Computed values

1. orthorhombic MnNaH4 (Cmmm, #65): PW91 (remark: another spin order may be lower) total magnetic moment per formula unit 2.89 μB
2. orthorhombic CoCd3Se3S (Amm2, #38): optB88-vdW (remark: another spin order may be lower) total magnetic moment per formula unit 3.00 μB
3. SmOBr (P4/nmm): OFR2 (remark: other calculations of this phase find no net moment) total magnetic moment per formula unit 5.00 μB
4. tetragonal BiAu2Pd3 (P4/mmm, #123): r2SCAN meta-GGA total magnetic moment per formula unit 0.00 μB
5. hexagonal AlScO3 (P63cm, #185): r2SCAN meta-GGA total magnetic moment per formula unit 0.00 μB
6. cubic FeF3 (Im-3, #204): PBE+U total magnetic moment per formula unit 0.00 μB
7. B2 CuTi (Pm-3m, #221): r2SCAN meta-GGA total magnetic moment per formula unit 0.99 μB
8. trigonal Mg2Eu3P2Br4 (P-3m1, #164): r²SCAN+rVV10 (remark: the magnetic order is undecided) total magnetic moment per formula unit 21.00 μB
9. orthorhombic AlTi2Sc3Ge2 (Cmcm, #63): DFT (PBE) total magnetic moment per formula unit 1.10 μB
10. rhombohedral In2Zn2S5 (R3m, #160): r²SCAN+rVV10 total magnetic moment per formula unit 0.00 μB
11. tetragonal NiV2Sb6 (I4/m, #87): r2SCAN meta-GGA total magnetic moment per formula unit 0.00 μB
12. hexagonal Ga2Yb (P63/mmc, #194): r2SCAN meta-GGA total magnetic moment per formula unit 0.00 μB
13. Rb2UOs3O12 (C2): r2SCAN meta-GGA total magnetic moment per formula unit 0.00 μB
14. tetragonal MnTe (P42/mnm, #136): DFT-LDA (remark: not the ground state) total magnetic moment per formula unit 4.95 μB
15. ZrCo5 (F-43m): r2SCAN meta-GGA total magnetic moment per formula unit 7.69 μB
16. rhombohedral Al4Co (R-3m, #166): optPBE-vdW (remark: another spin order may be lower) total magnetic moment per formula unit 0.54 μB
17. PdCu5Au6 (P4/mmm): r2SCAN meta-GGA total magnetic moment per formula unit 0.00 μB
18. hexagonal ZnBaSi (P63/mmc, #194): r²SCAN+rVV10 total magnetic moment per formula unit 0.00 μB
19. monoclinic Ru2FeCrTa2 (C2/m, #12): DFT (PBEsol) (remark: another spin order may be lower) total magnetic moment per formula unit 1.08 μB
20. tetragonal Th3Si2 (P4/mbm, #127): vdW-DF3-opt2 total magnetic moment per formula unit 0.00 μB
21. monoclinic ZrCu2Tl2Se4 (C2/m, #12): r2SCAN meta-GGA total magnetic moment per formula unit 0.00 μB
22. tetragonal AgPt5Si (P4/mmm, #123): r2SCAN meta-GGA total magnetic moment per formula unit 0.00 μB
23. orthorhombic PdNiF4 (Pnc2, #30): r²SCAN+U total magnetic moment per formula unit 0.00 μB
24. orthorhombic ZnPt3BaSi4 (Cmcm, #63): DFT (PBEsol) total magnetic moment per formula unit 0.00 μB